We ran r2SCAN on LaAgTa2O7 in Imma and found that its cell volume is 589.6 Å³, its number of formula units Z is 4 and its volume per atom is 13.40 Å³. When ScRh5P in No. 123 is calculated with r2SCAN, the cell volume is 101.5 Å³, the number of formula units Z is 1 and the volume per atom is 14.50 Å³. We ran HSE06+D3 on SeP2O6F2 in No. 147 and found that its cell volume (11 atoms) is 144.7 Å³. We ran PBEsol on CsCl-type NiAl and found that its cell volume is 23.46 Å³ and its number of formula units Z is 1. When Ca4Ni13 in No. 166 is calculated with r2SCAN, the cell volume (hexagonal axes) is 758.9 Å³ and the number of formula units Z is 3. We ran r2SCAN on In6AlAs6P in No. 160 and found that its cell volume (hexagonal axes, Z = 3) is 1144 Å³. When MgO3 in No. 41 is calculated with PBEsol, the cell volume is 149.4 Å³ and the number of formula units Z is 4. When Ra2GdNbO6 in No. 225 is calculated with r2SCAN, the cell volume is 635.2 Å³ and the number of formula units Z is 4. We ran SCAN on GeRu3O8 in No. 47 and found that its cell volume (Z = 1) is 123.4 Å³. We ran SevenNet-l3i5 (machine-learned potential) on Sr4Ga6O12S in No. 217 and found that its cell volume is 876.3 Å³, its number of atoms in the cell is 46 and its volume per atom is 19.05 Å³. When hcp Al is calculated with revPBE, the cell volume (2 atoms) is 33.19 Å³. We ran rVV10 on SiS in Cmc21 and found that its cell volume (8 atoms) is 179.4 Å³. We ran r²SCAN+U on Mn2PaNbO8 in No. 1 and found that its cell volume (Z = 1) is 133.7 Å³ and its volume per atom is 11.14 Å³. When Y4SiO8 in C2/m is calculated with r2SCAN, the cell volume is 355.3 Å³ and the number of atoms in the cell is 26. We ran optB88-vdW on Na2TaNbS6 in No. 146 and found that its cell volume (hexagonal axes) is 650.1 Å³ and its number of formula units Z is 3. When Hf4AlC2As in No. 187 is calculated with PBEsol, the cell volume is 126.9 Å³ and the number of atoms in the cell is 8. We ran r²SCAN+U on Mn2ScTaO6 in No. 146 and found that its cell volume (hexagonal axes) is 348.3 Å³ and its number of atoms in the cell is 30. We ran PBE0 on K2TiCl2I4 in No. 12 and found that its cell volume (Z = 2) is 666.6 Å³ and its volume per atom is 37.03 Å³. We ran GFN1-xTB (tight binding) on ordered Sn0.2Ge0.4Si0.4 in No. 1 and found that its cell volume is 491.9 Å³, its number of atoms in the cell is 20 and its volume per atom is 24.59 Å³. We ran MACE-MPA-0 (machine-learned potential) on InGa4P2As3 in No. 160 and found that its cell volume (hexagonal axes) is 709.9 Å³ and its number of formula units Z is 3. When Mg2ZnCu2O5 in No. 44 is calculated with HSE06, the cell volume (20 atoms) is 236.7 Å³. When Na5Mn3F12 in No. 2 is calculated with r²SCAN+U, the cell volume is 250.8 Å³ and the number of formula units Z is 1. When Na3Sr3AsSb2 in No. 189 is calculated with r²SCAN+D4+SOC, the cell volume is 271.5 Å³ and the number of atoms in the cell is 9. We ran HSE06+D3(BJ) on TaPt2SSe5 in P3m1 and found that its cell volume (9 atoms) is 176.9 Å³.